First-principles data

Within HSE06 hybrid DFT, ordered BaHf$_{0.5}$Ti$_{0.5}$O$_{3}$ (space group P4mm) is found to have a HSE06 BTE lattice thermal conductivity κ$_{L}$ in the best-conducting direction at 300 K of 6.31 W m⁻¹ K⁻¹.